| Compound | Space group | Case | Method | Remark | Result |
|---|---|---|---|---|---|
| Sr3Rh4Sb4 | Immm | - | DFT-r2SCAN | - | Im ε_inter at ħω = 0.5 eV 67; Im ε_inter at ħω = 0.75 eV 32; Im ε_inter at ħω = 1 eV 22; Im ε_inter at ħω = 1.25 eV 20; Im ε_inter at ħω = 1.5 eV 17; Im ε_inter at ħω = 2 eV 11 |
| (11-20) Ca3PtO6 surface | R-3 | - | DFT-r2SCAN | perhaps lowered by a distortion | surface energy σ 1.2 J/m^2 |
| MgZnO2 | P3m1 | holes | HSE06+SOC | - | maximum power factor per unit relaxation time (PF/τ) at room temperature 19 ×10¹⁰ W/(m K² s); maximum power factor per unit relaxation time (PF/τ) at 600 K 40 ×10¹⁰ W/(m K² s); maximum power factor per unit relaxation time (PF/τ) at 900 K 57 ×10¹⁰ W/(m K² s) |
| Ca2NiZn | P21/m | - | DFT-r2SCAN | - | unscreened intraband plasma energy 4.31 eV; smallest eigenvalue of the unscreened plasma frequency tensor 3.11 eV; lowest bulk plasmon energy 5.73 eV; Q_LSP (−ε′/ε″) at 633 nm 0.40; total solar absorptance of an opaque surface 37 %; visible light transmittance of a 10 nm film 34 % |